Calculated properties

| Crystal | Symmetry | Method | Remark | Result |
|---|---|---|---|---|
| YAlCO | P63mc | BEEF-vdW | doubtful: it includes the strain energy of another functional's geometry | formation energy -1.72 eV atom⁻¹ |
| glassy LaAlO3 | - | r²SCAN | a learned potential made the glass | static dielectric constant ε_s 16.10; ε_∞ 3.51 |